Computed values

| compound | symmetry | theory | remark | result |
|---|---|---|---|---|
| HfCoNiCu | Pmmm | DFT (r2SCAN) | - | conventional cell volume 51.24 Å³; number of formula units Z 1 |
| Ga1 Mg2 Sn1 | #139 | DFT (PBEsol) | - | volume of the unit cell (Z = 2) 167.7 Å³ |
| CaZrF6 | P42/m | r2SCAN+rVV10 | - | conventional cell volume 199.8 Å³; number of atoms in the cell 16 |
| Co1 N1 Ni2 Pd1 | #123 | MACE-MPA-0 (machine-learned potential) | - | volume of the conventional unit cell (5 atoms) 53.80 Å³; volume per atom 10.76 Å³ |
| Al1 Ba1 Ga1 H2 | #156 | DFT (r2SCAN) | - | cell volume V (Z = 1) 89.90 Å³ |
| Hf6 In1 Pb1 Zn4 | #139 | DFT (PBEsol) | - | unit-cell volume 450.7 Å³; number of formula units Z 2 |
| C8H12N4 | P-1 | PET-OMAD-S+D3(BJ) (machine-learned potential) | - | unit-cell volume (24 atoms) 218.8 Å³; volume per atom 9.118 Å³ |
| Bi1 Mg2 Rh3 | #164 | DFT (r2SCAN) | - | volume of the conventional unit cell (6 atoms) 96.06 Å³; volume per atom 16.01 Å³ |
| Cu1 Mg4 Tl1 | #97 | DFT (PBEsol) | - | unit-cell volume (12 atoms) 249.6 Å³ |
| Al1 Pd1 Ti1 Zn1 | #216 | DFT (r2SCAN) | - | conventional cell volume 237.4 Å³; number of atoms in the cell 16 |
| Gd2ZnBi2 | Ibam | PBE+U | - | volume of the unit cell (Z = 4) 582.2 Å³; volume per atom 29.11 Å³ |
| Cr5B3 | I4/mcm | DFT (r2SCAN) | - | volume of the unit cell (32 atoms) 288.6 Å³ |
| As1 Li1 Na2 | #194 | DFT (r2SCAN) | - | volume of the conventional unit cell (Z = 2) 171.8 Å³ |
| Se8 Ti3 Zr1 | #21 | GFN1-xTB (tight binding) | - | cell volume 548.4 Å³; number of formula units Z 2 |
| RbSnBr3 (rubidium tin bromide) | #221 | PBE+D3(BJ) | - | cell volume V 192.1 Å³; number of atoms in the cell 5 |
| Au12 Cu6 Ge1 | #148 | DFT (r2SCAN) | - | unit cell volume (hexagonal axes) 900.6 Å³; number of formula units Z 3 |
| Fe1 La1 Mn1 O6 | #149 | DFT (r2SCAN) | - | volume of the unit cell 108.6 Å³; number of atoms in the cell 9; volume per atom 12.07 Å³ |
| Al3 Br12 Pr1 | #152 | r2SCAN+rVV10 | - | unit cell volume (48 atoms) 1686 Å³ |
| Al1 Ga3 P2 Sb2 | #6 | DFT (PBEsol) | - | unit cell volume 192.4 Å³; number of formula units Z 1; volume per atom 24.05 Å³ |
| R-niobium pentoxide | - | DFT (r2SCAN) | - | volume of the conventional unit cell 196.4 Å³; number of atoms in the cell 14 |
| Cd2 Cl6 In1 Rb1 | #15 | r2SCAN+rVV10 | - | volume of the conventional unit cell 1156 Å³; number of formula units Z 4 |
| YOI | R-3m | DFT-LDA | - | unit cell volume (hexagonal axes, 18 atoms) 398.9 Å³ |
| Cr2Pt | Fd-3m | hybrid DFT (HSE06) | - | volume of the conventional unit cell 296.8 Å³; number of formula units Z 8 |
| PdGeTe | Pmn21 | r2SCAN+SOC | - | volume of the conventional unit cell 131.1 Å³; number of atoms in the cell 6 |
| AgBS2 | I-42d | MACE-MPA-0 (machine-learned potential) | - | volume of the conventional unit cell 259.0 Å³; number of formula units Z 4 |
| Br3 Cr7 Se9 | #8 | DFT (r2SCAN) | - | cell volume (Z = 2) 843.2 Å³; volume per atom 22.19 Å³ |
| Be1 Bi1 F7 Hg2 | #9 | hybrid DFT (HSE06) | - | volume of the conventional unit cell 1502 Å³; number of atoms in the cell 88 |
| β-gallium(II) sulfide | - | rVV10 | - | unit cell volume 178.2 Å³; number of atoms in the cell 8 |
| ordered Hf0.5Zr0.5O2 | #7 | DFT (PBE) | - | cell volume V 142.2 Å³; number of atoms in the cell 12; volume per atom 11.85 Å³ |
| BiGaSe3 | Ama2 | r2SCAN+D4 | - | unit cell volume (Z = 4) 583.2 Å³; volume per atom 29.16 Å³ |
| Co3 Cu1 W2 | #166 | DFT (r2SCAN) | doubtful: the cells may be in different spin or electronic states, so their differences needn't come from the stated change | cell volume V (hexagonal axes, 18 atoms) 223.7 Å³ |
| Ga2AlAsSb2 | P3m1 | MACE-MPA-0 (machine-learned potential) | - | volume of the unit cell (Z = 1) 164.7 Å³ |